DFT results

tetragonal Ni1 Ru2 W3 [P4/mmm] by r2SCAN+rVV10 -> volume of the unit cell 84.62 Å³, number of atoms in the cell 6
monoclinic Al1 O6 Sc1 Y2 [C2/m] by SevenNet-0 (machine-learned potential) -> volume of the unit cell 232.3 Å³, number of atoms in the cell 20, volume per atom 11.62 Å³
tetragonal Al2 Ga1 N4 Y1 [P-42m] by PET-OMAD-S (machine-learned potential) -> volume of the unit cell 99.19 Å³, number of atoms in the cell 8
cubic Fe7 Mn1 [Fm-3m] by TM -> volume of the unit cell (Z = 4) 381.0 Å³, volume per atom 11.91 Å³
MnGaGe [P4/nmm] by r2SCAN+rVV10 -> volume of the unit cell (6 atoms) 92.74 Å³, volume per atom 15.46 Å³
cubic Bi1 Cs1 K1 Rb1 [F-43m] by PET-MAD-S 1.6+D3(BJ) (machine-learned potential) -> volume of the unit cell 674.5 Å³, number of formula units Z 4
trigonal Mo2 S4 Sn9 [P-3m1] by r2SCAN+rVV10 -> volume of the unit cell (Z = 1) 351.3 Å³, volume per atom 23.42 Å³
hexagonal Br1 Ca2 Cl3 [P-6m2] by PBEsol -> volume of the unit cell (6 atoms) 205.6 Å³
In2Al3N4As [R3m] by PET-OMAD-S (machine-learned potential) -> volume of the unit cell (hexagonal axes, Z = 3) 429.7 Å³
La2Y3Pd2 [P-1] by PBEsol -> volume of the unit cell (7 atoms) 188.8 Å³
tetragonal Ni2 Pt1 Zr2 [P4/mbm] by r²SCAN -> volume of the unit cell (10 atoms) 157.3 Å³
TiSn2O6 [P42/mnm] by r²SCAN -> volume of the unit cell (Z = 2) 207.5 Å³